First-principles data

AgNa$_3$Br$_3$I (Cm, No. 8)
functional: r2SCAN
crystal density: 3.171 g/cm^3
⟨d$_{NN}$⟩: 2.777 Å
unit cell dimension a: 9.464 Å
cell length b: 9.370 Å
unit-cell edge length c: 7.887 Å
lattice angle β of the conventional cell: 125.5 °

Sn3PbS8 (R-3)
functional: HSE06
crystal density: 4.246 g/cm^3
⟨d$_{NN}$⟩: 2.364 Å
unit cell dimension a: 9.622 Å
unit-cell edge length c: 12.00 Å
average distance from Pb to its 6 nearest neighbors: 2.991 Å
average distance from Sn to its 6 nearest neighbors: 2.934 Å